We ran r2SCAN on Mg₄RhIrSi₂ (P-6m2, no. 187) and found that its mean Bader basin volume (Mg) is 6.2 Å³, its mean Bader basin volume (Rh) is 33.2 Å³, its mean Bader basin volume (Ir) is 37.0 Å³ and its mean Bader basin volume (Si) is 18.9 Å³.